r²SCAN run on film of LuSi on Si (100), with segregated Te finished: interfacial energy γ = 1.06 J m-2
r2SCAN+rVV10 run on amorphous Si0.85Sr0.15O0.7N0.76 (remark: a learned potential made the glass; this method failed its lab check; its conductivities tend to be low) finished: Allen–Feldman thermal conductivity κ_AF at T = 600 K = 1.12 W m⁻¹ K⁻¹
r2SCAN+DMFT at 600 K with U = 3.2 eV, J = 0.4 eV and a fixed double counting run on FeCo4Al3 (P4/mmm), u: 3.2, j: 0.4, double counting: fixed, bands: r2scan, kelvin: 600 finished: magnetic-ion share of the DMFT DOS at the gap edge where that share is smaller (0 if gapless or if a wide band sets the gap) = 0.00 %
r2SCAN+rVV10 run on NaRuBr6 (P42/m) finished: m_e* (∥ ab) = 6.1 m0, electron effective mass m_e* along the c direction = 3.1 m0